Calculated properties

crystal & space group & functional & result \\
\hline
monoclinic YPd3Zn9 & No. 12 & r²SCAN & energy above the convex hull 49 meV atom⁻¹; atomisation energy per atom 2.69 eV per atom; Fermi-level density of states 0.36 per eV per atom; bare electronic specific heat coefficient γ 11.0 mJ/(mol K²); ρ 8.18 g/cc \\
rhombohedral Mg2Zr2Pt3 & No. 160 & r²SCAN & energy above the convex hull 42 meV atom⁻¹; atomisation energy per atom 5.51 eV per atom; Fermi-level density of states 0.12 per eV per atom; bare electronic specific heat coefficient γ 2.03 mJ/(mol K²); ρ 10.28 g/cc; formation energy with SOC -0.951 eV per atom \\